DFT results

In$_2$Ca$_3$O$_6$ (space group I4/mmm, #139) | hybrid DFT (HSE06) | volume of the unit cell (Z = 2) 320.2 Å³ | volume per atom 14.56 Å³
Al$_3$P$_2$N (space group Cmc2$_1$, #36) | PET-OMAD-S (machine-learned potential) | unit cell volume 391.3 Å³ | number of atoms in the cell 24
V12Al3C8 (space group P63/mcm) | DFT (r2SCAN) | unit cell volume (Z = 2) 495.9 Å³
Al$_6$NiCoRu (space group P3m1, #156) | DFT-PBEsol | unit-cell volume (Z = 1) 138.0 Å³ | volume per atom 15.34 Å³
TcZr$_3$Ba$_{24}$O$_{31}$F (space group P4mm, #99) | DFT (r2SCAN) | cell volume V 1253 Å³ | number of formula units Z 1
Ga$_3$Mn$_2$ (space group P$\bar{3}$m1, #164) | PET-OMat-S (machine-learned potential) | volume of the unit cell (5 atoms) 77.74 Å³
Eu$_8$O$_9$Br$_2$ (space group P$\bar{3}$m1, #164) | DFT-PBE | volume of the unit cell 360.2 Å³ | number of formula units Z 1
NaSbTe2 (space group Cc) | r2SCAN+rVV10 | volume of the unit cell (Z = 4) 519.8 Å³
PdRh2Te6 (space group P-31m) | r2SCAN+rVV10 | volume of the unit cell 217.5 Å³ | number of formula units Z 1
TiPdSi2 (space group P21/m) | DFT-PBE | volume of the conventional unit cell 121.8 Å³ | number of atoms in the cell 8
CuMoTiHf (space group F$\bar{4}$3m, #216) | DFT-PBEsol | volume of the unit cell (16 atoms) 253.0 Å³
AgAuCuLa (space group R3m, #160) | HSE03 | conventional cell volume (hexagonal axes, 12 atoms) 265.2 Å³
PdNiSi (space group F-43m) | DFT (r2SCAN) | unit-cell volume 171.0 Å³ | number of formula units Z 4
Cu3Au-type Pt$_3$Cr | DFT-PBEsol | conventional cell volume 57.58 Å³ | number of atoms in the cell 4 | volume per atom 14.40 Å³
Th$_3$SmN$_4$ (space group Pm$\bar{3}$m, #221) | DFT (r2SCAN) | unit cell volume 136.2 Å³ | number of atoms in the cell 8
BiAlO$_2$ (space group C2/m, #12) | HISS | unit cell volume (Z = 2) 107.2 Å³
RuCaBa$_2$O$_6$ (space group Fm$\bar{3}$m, #225) | OFR2 (remark: not the ground state) | unit cell volume (40 atoms) 571.9 Å³
Ti$_3$CaO$_5$ (space group P2$_1$/m, #11) | r2SCAN+U | unit-cell volume 199.6 Å³ | number of atoms in the cell 18
CoAuTa (space group P6$_3$/mmc, #194) | DFT-PBEsol | volume of the unit cell 88.05 Å³ | number of formula units Z 2
Ni$_3$Hf$_2$Si$_4$ (space group P$\bar{3}$m1, #164) | DFT (r2SCAN) | volume of the unit cell 135.8 Å³ | number of formula units Z 1
WBiAsO$_6$ (space group Amm2, #38) | hybrid DFT (HSE06) | conventional cell volume 511.6 Å³ | number of formula units Z 4
rock-salt SrO (space group Fm-3m) | rigid-ion Morse (force field) | unit cell volume 136.2 Å³ | number of atoms in the cell 8
NiPtIr$_2$Si$_4$ (space group Amm2, #38) | DFT-PBEsol | unit cell volume (Z = 2) 210.2 Å³
BiCdInCl$_6$ (space group P312, #149) | PET-OMAD-S (machine-learned potential) | volume of the conventional unit cell (9 atoms) 278.1 Å³